* half-Heusler RuTaSb: r2SCAN, quasi-harmonic to first order, at constant pressure constant-pressure heat capacity C<sub>p</sub> at 300 K computed with the r2SCAN functional 71.1 J/(mol K)
* BiAl2Te2 (space group P-3m1): r2SCAN+D4, quasi-harmonic to first order, at constant pressure constant-pressure heat capacity C<sub>p</sub> at 300 K computed with the r2SCAN functional 117.0 J/(mol K)
* CsKMg<sub>2</sub>F<sub>6</sub> (cesium potassium magnesium fluoride) (space group P4/mmm): r2SCAN, quasi-harmonic to first order, at constant pressure, with the electrons' part, if any constant-pressure heat capacity C<sub>p</sub> at 300 K computed with the r2SCAN functional 226 J/(mol K)
* ScHfAl3C4 (space group P63mc): r2SCAN, quasi-harmonic to first order, at constant pressure, with the electrons' part, if any constant-pressure heat capacity C<sub>p</sub> at 300 K computed with the r2SCAN functional 162.0 J/(mol K)
* BaGeF<sub>6</sub> (space group R-3m): r2SCAN, quasi-harmonic to first order, at constant pressure constant-pressure heat capacity C<sub>p</sub> at 300 K computed with the r2SCAN functional 168.8 J/(mol K)
* zinc blende CdSe: r2SCAN+rVV10, quasi-harmonic to first order, at constant pressure constant-pressure heat capacity C<sub>p</sub> at 300 K computed with the r2SCAN functional 48.2 J/(mol K) [expt.: CdSe (wurtzite (α), P63mc): heat capacity = 49.43 J/(mol K) (298.15 K)]
* DyPdGa<sub>2</sub> intermetallic (space group Cmcm): r2SCAN, quasi-harmonic to first order, at constant pressure, with the electrons' part, if any constant-pressure heat capacity C<sub>p</sub> at 300 K computed with the r2SCAN functional 99.2 J/(mol K)
* BaLa<sub>2</sub>ZnO<sub>5</sub> (barium lanthanum zinc oxide) (space group I4/mcm): r2SCAN, quasi-harmonic to first order, at constant pressure, with the electrons' part, if any constant-pressure heat capacity C<sub>p</sub> at 300 K computed with the r2SCAN functional 200.7 J/(mol K)